Ba2LaAl2As4 (space group C2/m) / r2SCAN+rVV10 / unscreened plasma energy of free electrons 2.45 eV / least unscreened plasma energy over polarisations 1.39 eV / lowest plasmon 12.15 eV / sunlight absorbed by an opaque piece 67 % / daylight through a 10 nm film 50 % / width of hyperbolic range 0.13 eV
Al2SbAs (space group P-6m2), superlattice with 3/3 periodicity / HSE06 / calculated band gap 0.0 eV